Simulation summary

formula  symmetry  theory  remark  result
orthorhombic Ti4BC2  Cmcm  r²SCAN  -  E_above_hull 86 meV atom⁻¹; atomization energy per atom 6.55 eV per atom; D(E_F) 0.53 per eV per atom; Sommerfeld parameter γ from the bare DOS at E_F 8.75 mJ/(mol K²); ρ 4.64 g/cm³
orthorhombic Pd5In2  Pnma  r²SCAN  -  E_above_hull 4 meV atom⁻¹; atomization energy per atom 4.14 eV per atom; D(E_F) 0.25 per eV per atom; Sommerfeld parameter γ from the bare DOS at E_F 4.06 mJ/(mol K²); ρ 11.15 g/cm³
rhombohedral Y8AgGe3Te4  R-3m  r²SCAN+rVV10  -  E_above_hull 57 meV atom⁻¹; atomization energy per atom 5.03 eV per atom; D(E_F) 0.43 per eV per atom; Sommerfeld parameter γ from the bare DOS at E_F 16.3 mJ/(mol K²); ρ 5.86 g/cm³; ΔE_f with SOC -1.267 eV per atom
triclinic Sc4ZrIn2  P-1  r²SCAN  -  E_above_hull 101 meV atom⁻¹; atomization energy per atom 4.11 eV per atom; D(E_F) 0.67 per eV per atom; Sommerfeld parameter γ from the bare DOS at E_F 10.99 mJ/(mol K²); ρ 5.08 g/cm³
monoclinic Yb2GaAsO6  C2/m  r²SCAN  -  E_above_hull 248 meV atom⁻¹; atomization energy per atom 5.05 eV per atom; D(E_F) 1.06 per eV per atom; Sommerfeld parameter γ from the bare DOS at E_F 24.9 mJ/(mol K²); ρ 8.74 g/cm³; ΔE_f with SOC -2.376 eV per atom
orthorhombic Nd2ReC2  Pnma  r²SCAN  4f levels left out  E_above_hull 0.0 meV atom⁻¹; D(E_F) 0.38 per eV per atom; Sommerfeld parameter γ from the bare DOS at E_F 4.50 mJ/(mol K²); ρ 9.03 g/cm³; ΔE_f with SOC -0.388 eV per atom
tetragonal NpNiAsN  P4/nmm  r²SCAN  -  E_above_hull 0.0 meV atom⁻¹; atomization energy per atom 5.24 eV per atom; D(E_F) 0.68 per eV per atom; Sommerfeld parameter γ from the bare DOS at E_F 6.44 mJ/(mol K²); ρ 10.3 g/cm³; ΔE_f with SOC -1.082 eV per atom
monoclinic Sr2InGa2  C2/m  r²SCAN  -  E_above_hull 54 meV atom⁻¹; atomization energy per atom 2.87 eV per atom; D(E_F) 0.45 per eV per atom; Sommerfeld parameter γ from the bare DOS at E_F 5.30 mJ/(mol K²); ρ 5.04 g/cm³
rhombohedral La4Pa3ZrN8  R-3m  r²SCAN  -  E_above_hull 5 meV atom⁻¹; atomization energy per atom 6.69 eV per atom; D(E_F) 0.40 per eV per atom; Sommerfeld parameter γ from the bare DOS at E_F 15.2 mJ/(mol K²); ρ 9.34 g/cm³; ΔE_f with SOC -1.775 eV per atom
tetragonal Y4MgS5  I4/m  r²SCAN  -  E_above_hull 55 meV atom⁻¹; atomization energy per atom 5.40 eV per atom; D(E_F) 0.34 per eV per atom; Sommerfeld parameter γ from the bare DOS at E_F 7.9 mJ/(mol K²); ρ 4.37 g/cm³
hexagonal Ti4AuAsN2  P-6m2  r²SCAN  -  E_above_hull 80 meV atom⁻¹; atomization energy per atom 5.63 eV per atom; D(E_F) 0.40 per eV per atom; Sommerfeld parameter γ from the bare DOS at E_F 7.52 mJ/(mol K²); ρ 7.79 g/cm³; ΔE_f with SOC -1.317 eV per atom
rhombohedral LaCr4Se8  R-3m  r²SCAN  -  E_above_hull 48 meV atom⁻¹; atomization energy per atom 3.99 eV per atom; D(E_F) 0.33 per eV per atom; Sommerfeld parameter γ from the bare DOS at E_F 10.1 mJ/(mol K²); ρ 5.10 g/cm³
Ti2RuS4  C2/m  r²SCAN  -  E_above_hull 38 meV atom⁻¹; atomization energy per atom 5.21 eV per atom; D(E_F) 0.54 per eV per atom; Sommerfeld parameter γ from the bare DOS at E_F 8.82 mJ/(mol K²); ρ 4.73 g/cm³
cubic Ag4InSb  F-43m  r²SCAN  -  E_above_hull 171 meV atom⁻¹; atomization energy per atom 2.65 eV per atom; D(E_F) 0.32 per eV per atom; Sommerfeld parameter γ from the bare DOS at E_F 4.50 mJ/(mol K²); ρ 9.03 g/cm³; ΔE_f with SOC 0.089 eV per atom
La2Cu2Zn  C2/c  r²SCAN  -  E_above_hull 43 meV atom⁻¹; atomization energy per atom 3.63 eV per atom; D(E_F) 0.83 per eV per atom; Sommerfeld parameter γ from the bare DOS at E_F 9.80 mJ/(mol K²); ρ 7.10 g/cm³
cubic Ca3Mn2V3O12  Ia-3d  r²SCAN+U  -  E_above_hull 0.0 meV atom⁻¹; D(E_F) 0.30 per eV per atom; Sommerfeld parameter γ from the bare DOS at E_F 14.0 mJ/(mol K²); ρ 3.89 g/cm³
Ce5N4F  C2/m  r²SCAN  -  E_above_hull 8 meV atom⁻¹; atomization energy per atom 5.94 eV per atom; D(E_F) 0.54 per eV per atom; Sommerfeld parameter γ from the bare DOS at E_F 12.7 mJ/(mol K²); ρ 7.77 g/cm³
LaMgIn2  Fm-3m  r²SCAN  -  E_above_hull 91 meV atom⁻¹; atomization energy per atom 3.06 eV per atom; D(E_F) 0.50 per eV per atom; Sommerfeld parameter γ from the bare DOS at E_F 4.68 mJ/(mol K²); ρ 6.08 g/cm³
tetragonal CaRuAl4Si2  P4/mmm  r²SCAN  -  E_above_hull 59 meV atom⁻¹; atomization energy per atom 4.46 eV per atom; D(E_F) 0.25 per eV per atom; Sommerfeld parameter γ from the bare DOS at E_F 4.80 mJ/(mol K²); ρ 3.56 g/cm³
RhPdZn2  P4/mmm  r²SCAN  -  E_above_hull 0.0 meV atom⁻¹; atomization energy per atom 3.68 eV per atom; D(E_F) 0.21 per eV per atom; Sommerfeld parameter γ from the bare DOS at E_F 1.96 mJ/(mol K²); ρ 10.41 g/cm³
monoclinic CrUOSe2  C2/m  r²SCAN  -  E_above_hull 21 meV atom⁻¹; atomization energy per atom 5.26 eV per atom; D(E_F) 0.63 per eV per atom; Sommerfeld parameter γ from the bare DOS at E_F 7.35 mJ/(mol K²); ρ 8.37 g/cm³; ΔE_f with SOC -1.870 eV per atom
hexagonal MnZn2  P6/mmm  r²SCAN  -  E_above_hull 0.0 meV atom⁻¹; atomization energy per atom 2.17 eV per atom; D(E_F) 0.30 per eV per atom; Sommerfeld parameter γ from the bare DOS at E_F 2.13 mJ/(mol K²); ρ 7.17 g/cm³
Ag3Ni3PtO8  C2/m  r²SCAN+U  -  E_above_hull 44 meV atom⁻¹; D(E_F) 0.23 per eV per atom; Sommerfeld parameter γ from the bare DOS at E_F 8.2 mJ/(mol K²); ρ 7.25 g/cm³; ΔE_f with SOC -0.743 eV per atom
Sc6MoAs2  P-62m  r²SCAN  -  E_above_hull 0.0 meV atom⁻¹; atomization energy per atom 4.69 eV per atom; D(E_F) 0.47 per eV per atom; Sommerfeld parameter γ from the bare DOS at E_F 9.99 mJ/(mol K²); ρ 4.61 g/cm³